1. δ-tungsten mononitride (P-6m2), Cd substitutional on W, 1 out of 18: optB88-vdW density of states within about 0.4 eV of the Fermi level 0.396 states/eV per atom
2. NbWMn2 (Pm-3m): EV93 density of states within about 0.4 eV of the Fermi level 1.101 states/eV per atom
3. Bi2Te3-type In2Te3 (R-3m), Re substituting for In, 1 in 14: HSE12s density of states within about 0.4 eV of the Fermi level 0.217 states/eV per atom
4. NbW4CrN6 (P-6m2): PBEsol (remark: not the ground state) density of states within about 0.4 eV of the Fermi level 0.576 states/eV per atom, spin polarisation near the Fermi level 7.19 %, largest spin moment on one atom 0.406 μB
5. trilayer nickelate La438: PBEsol+U density of states within about 0.4 eV of the Fermi level 0.250 states/eV per atom
6. Zr4InN2 (Cmcm), Ga substitutional on In, 1 out of 4: r²SCAN+D3(BJ)-ATM density of states within about 0.4 eV of the Fermi level 0.367 states/eV per atom
7. TiTa5W6 (C2/m), neutral vacant W site (next to 6 Ta and 2 Ti), periodic cell with 24 atoms: r2SCAN density of states within about 0.4 eV of the Fermi level 0.961 states/eV per atom
8. HfNbMn2 (P4/mmm): r2SCAN density of states within about 0.4 eV of the Fermi level 0.704 states/eV per atom, spin polarisation near the Fermi level -50.77 %, largest spin moment on one atom 0.569 μB
9. MnPd6In (P4/mmm), neutral Pd-on-In antisite, 32-atom cell: r2SCAN density of states within about 0.4 eV of the Fermi level 0.807 states/eV per atom, spin polarisation near the Fermi level -14.22 %, net spin moment of the cell 20.82 μB, largest spin moment on one atom 4.276 μB
10. Sc4TiAs5 (I4/m): LDA density of states within about 0.4 eV of the Fermi level 0.366 states/eV per atom
11. Y2Ni4Ga3Si (P-4m2), neutral Ni antisite on the Ga site (4-fold site), periodic cell with 30 atoms: SOGGA density of states within about 0.4 eV of the Fermi level 0.682 states/eV per atom
12. Sc6CrIr5 (Immm): MVS density of states within about 0.4 eV of the Fermi level 0.217 states/eV per atom, spin polarisation near the Fermi level 23.21 %, largest spin moment on one atom 3.659 μB
13. RuIn2 (P4/mmm): PBEsol density of states within about 0.4 eV of the Fermi level 0.478 states/eV per atom, shear modulus (Hill average) 61.39 GPa, Young's modulus (Hill average) 157.0 GPa, Poisson's ratio (Hill average) 0.279, longitudinal speed of sound in a polycrystal 4.758 km/s, transverse speed of sound in a polycrystal 2.636 km/s
14. ZrTi2VS8 (P-1): HSE06 density of states within about 0.4 eV of the Fermi level 0.069 states/eV per atom, spin polarisation near the Fermi level 81.30 %, largest spin moment on one atom 1.183 μB
15. La2Zn2AlGa (Cm): r2SCAN density of states within about 0.4 eV of the Fermi level 0.512 states/eV per atom, highest zone-centre vibration of the computed cell 264.5 cm⁻¹, energy of mixing from LaZnAl and LaZnGa in the Imm2 structure 1.136 meV/atom
16. Mn2Ag2AsS6 (C2/m), ferromagnetic (100) planes stacked antiferromagnetically: OFR2 density of states within about 0.4 eV of the Fermi level 0.378 states/eV per atom, largest spin moment on one atom 2.130 μB
17. Ta3VPt4 (I4/mmm): HISS density of states within about 0.4 eV of the Fermi level 0.341 states/eV per atom, highest zone-centre vibration of the computed cell 250.8 cm⁻¹, energy of mixing from VPt and TaPt in the P4/mmm structure -29.43 meV/atom
18. MnNi3Zn2 (P-3m1): r2SCAN density of states within about 0.4 eV of the Fermi level 0.402 states/eV per atom, spin polarisation near the Fermi level -12.31 %, largest spin moment on one atom 3.674 μB
19. Nb2Se3 (P2_1/m): r2SCAN density of states within about 0.4 eV of the Fermi level 0.456 states/eV per atom
20. MgAg8Sn2 (P-1), neutral C interstitial, periodic cell with 33 atoms: LDA density of states within about 0.4 eV of the Fermi level 0.293 states/eV per atom
21. AlCu3 (R-3m): HSE06 density of states within about 0.4 eV of the Fermi level 0.241 states/eV per atom, highest zone-centre vibration of the computed cell 285.8 cm⁻¹
22. Zr7C2N5 (C2/m): LDA density of states within about 0.4 eV of the Fermi level 0.278 states/eV per atom
23. TaMo3Se8 (P-6m2): rev-vdW-DF2 density of states within about 0.4 eV of the Fermi level 0.223 states/eV per atom
24. Y2CuInC (P4/mmm): MVS density of states within about 0.4 eV of the Fermi level 0.636 states/eV per atom
25. Zr2Cu2GeSiP2 (P-4m2), neutral Zr self-interstitial, periodic cell with 32 atoms: LDA density of states within about 0.4 eV of the Fermi level 0.286 states/eV per atom
26. HfPdNiGa (F-43m): WC density of states within about 0.4 eV of the Fermi level 0.599 states/eV per atom
27. Sc4PSeS2 (Imma), Imma configuration, 46% heteroatomic pairs: r2SCAN density of states within about 0.4 eV of the Fermi level 0.442 states/eV per atom, energy relative to the P2/m order -0.691 meV/atom
28. Y2Rh3Sn5 (P2_1): MGGAC density of states within about 0.4 eV of the Fermi level 0.407 states/eV per atom
29. Sr2Ag4GaSn3 (C222), Na substitutional on Sr, 1 out of 6: PBEsol density of states within about 0.4 eV of the Fermi level 0.465 states/eV per atom
30. Sc2PdAg (Fm-3m): LDA (VWN) density of states within about 0.4 eV of the Fermi level 0.863 states/eV per atom
31. CaCu2AlS4 (I-42m), Ga substitutional on Al, 1 out of 4: r²SCAN+D3(BJ)-ATM density of states within about 0.4 eV of the Fermi level 0.340 states/eV per atom
32. ordered TiSe1.5Te0.5 (P-6m2): LDA density of states within about 0.4 eV of the Fermi level 0.674 states/eV per atom